Calculated properties

| compound | space group | theory | in-plane (ab) electron effective mass [m_0] | electron effective mass along c [m_0] |
|---|---|---|---|---|
| rhombohedral PbZr(BO3)2 | R-3c | DFT-r2SCAN | 2.2 | 1.6 |